Calculated properties

## GaSr4ON3 (#61)
r²SCAN results
distance to the convex hull: 65 meV atom⁻¹
cohesive energy per atom: 4.25 eV atom⁻¹
volumetric mass density: 4.98 g/cm3
measured: density 4.764 g/cm³ (orthorhombic, single crystal, 150 K, calculated from X-ray cell)

## Rh5MgSc4 (#123)
r²SCAN results
remark: metallic, and in good metals electrons carry most of the heat
B/G: 2.16
longitudinal sound velocity: 5.62 km/s
speed of sound (transverse waves): 3.01 km/s
Debye velocity: 3.36 km/s
θ_D: 396 K
minimum phonon thermal conductivity: 1.0 W/m·K

## ZrCrBa2O6 (#139)
r²SCAN + spin-orbit coupling results
orbital magnetic moment of chromium with spins along the a axis: -0.040 μ_B

## FeCu2Al7 (P4/mnc), (101) surface, ending in CuAl over Al
r²SCAN results
surface energy per unit area: 1.44 J/m2

## AlMn4Mg7H24 (#111)
r²SCAN results
heat of formation: -0.20 eV atom⁻¹

## C22H27Cl2NPb (#5)
r²SCAN+rVV10 results
C11: 24.4 GPa
C12: 8.7 GPa
C13: 5.6 GPa
C22: 18.6 GPa
C23: 8.9 GPa
C33: 27.6 GPa

## hP16-WB3 (P63/mmc)
r²SCAN results
density of states at the Fermi level with spin-orbit coupling: 0.06 per eV per atom
E_coh with spin-orbit coupling: 6.83 eV atom⁻¹

## Ir3Co2V4 (#12)
r²SCAN results
calculated E_g: 0.00 eV

## Ta2MnCo9 (P4/mmm)
r²SCAN results
optical reflectivity R at 450 nm: 61 %
optical reflectivity R at 550 nm: 58 %
optical reflectivity R at 633 nm: 59 %
optical reflectivity R at 650 nm: 59 %

## defect chalcopyrite Ga2ZnS4, F_{S} center, defect formation energy minimized over growth conditions
r²SCAN with HSE06 band edges results
charge-state +1 formation energy (E_F at the VB maximum): -0.68 eV
charge-state 0 formation energy (E_F at the VB maximum): 1.84 eV
charge-state -1 formation energy (E_F at the VB maximum): 4.03 eV
charge-state -2 formation energy (E_F at the VB maximum): 8.00 eV
charge-state -3 formation energy (E_F at the VB maximum): 11.38 eV

## a-Sb20Ge15Se65
r²SCAN+rVV10 results
remark: a learned potential made the glass
mean Born charge of Ge: 2.48 e
mean Born charge of Sb: 2.93 e
mean Born charge of Se: -1.48 e

## Pd6Ca2Ge (#164)
r²SCAN results
imaginary part of the interband dielectric function at 0.5 eV: 30
imaginary part of the interband dielectric function at 0.75 eV: 41
imaginary part of the interband dielectric function at 1 eV: 33
imaginary part of the interband dielectric function at 1.25 eV: 17
imaginary part of the interband dielectric function at 1.5 eV: 15
imaginary part of the interband dielectric function at 2 eV: 18

## PdPt3Zn7 (Cmcm)
r²SCAN results
calculated E_g: 0.00 eV

## Zr2N2Te (#194), -1% (0001) biaxial strain
HSE results
lowest zone-center optical phonon frequency (negative if imaginary): 69.41 1/cm

## Ti2NAs (#194)
r²SCAN results
atomic volume: 12.8 Å^3/atom

## skutterudite NiAs3
r²SCAN results
rigidity modulus: 57.4 GPa
Young's modulus: 145 GPa
Poisson's ratio (μ): 0.27
volumetric mass density: 6.50 g/cm3
B: 104 GPa
A^U: 0.14
measured: density 6.43 g/cm³ (skutterudite)